Crystal & Method & Remark & Result \\
\hline
Ni3Sn4(001) (C2/m)/MgI2(0001) (P-3m1) interface & r2SCAN+rVV10 with HSE06 band edges & this method failed a lab check: a barrier's change between two metals on one substrate & Schottky barrier height for electrons 1.31 eV; Schottky barrier height for holes 2.83 eV \\
YF3(111) (β-YF3 type)/Na(110) interface & r2SCAN+rVV10 with HSE06 band edges & - & Schottky barrier height for electrons 2.18 eV \\
ScSi contact on GaP(001) & r2SCAN with HSE06 band edges & this method failed a lab check: a barrier's change between two contacts on one III–V crystal; this method failed a lab check: a barrier's change between two nitrides or other such compounds on Si or Ge & Schottky barrier height for electrons 0.87 eV; Schottky barrier height for holes 1.36 eV \\
TaTe2(20-1) (C2/m)/WSe2(0001) (P6_3/mmc) interface & r2SCAN+rVV10 with HSE06 band edges & this method failed a lab check: a barrier's change between two metals on one substrate & Schottky barrier height for electrons 1.07 eV; Schottky barrier height for holes 0.35 eV \\
monolayer WSi2N4 on Al(110) & r2SCAN+rVV10 with HSE06 band edges & this method failed a lab check: a barrier's change between two contacts, against spectra & Schottky barrier height for electrons 0.833 eV; Schottky barrier height for holes 1.861 eV \\
Tm0.8Al0.2O1.09N0.27/GaN interface & r2SCAN with hybrid band edges & a learned potential made the glass; this method failed a lab check: barrier for electrons; 4f levels left out & conduction band offset (Tm0.8Al0.2O1.09N0.27 minus GaN) 1.401 eV \\
IrGe(001) (Pnma)/Ge2ON2(110) (Cmc2_1) interface & r2SCAN+rVV10 with HSE06 band edges & this method failed a lab check: a barrier's change between two metals on one substrate & Schottky barrier height for electrons 1.82 eV; Schottky barrier height for holes 2.64 eV \\
Ni(001) on SnO2(100) (rutile structure) & r2SCAN+rVV10 with HSE06 band edges & - & Schottky barrier height for electrons -0.29 eV \\